DFT results

1. TaW7 (Im-3m), (211) facet, outermost layer TaW3, subsurface 4 W: r2SCAN electron work function 4.2 eV
2. Fe4IrAl5, (110) surface slab, about 8 Å thick, with In for the outermost Al: HSE12 (remark: doubtful) electron work function 4.1 eV
3. B11 TiAg (P4/nmm), (101) facet, 13.5 Å film: HISS electron work function 4.2 eV
4. BaPd2Ga (P63/mmc), (10-10) facet, 11.4 Å film: PBEsol electron work function 3.2 eV
5. LaPtAuAl2 (P4/nmm), (100) facet, 6.6 Å film: PBEsol electron work function 3.9 eV
6. Zr4NS (I41md), (110) facet, 8.4 Å film: r2SCAN+SOC electron work function 3.1 eV
7. NbV5W4 (P4/mmm), (110) surface, 8.6 Å film: BLYP electron work function 3.9 eV
8. Pd4AuIn (C2/m), (100) facet, 12.6 Å film: HISS (remark: doubtful) electron work function 4.6 eV
9. Mn5Si3-type pentaniobium trisilicide, (0001) facet, outermost layer 2 Nb, subsurface Nb3Si3: r2SCAN electron work function 3.3 eV
10. Heusler ScNi2Sn, (111) facet, outermost layer Ni, subsurface Sn: r2SCAN electron work function 4.3 eV
11. Li2HgTl (P4/mmm), (210) facet: r2SCAN+rVV10 electron work function 3.6 eV
12. Sc4Ni5Zn (P4/mmm), (110) facet, 6.6 Å film: HSEsol electron work function 3.8 eV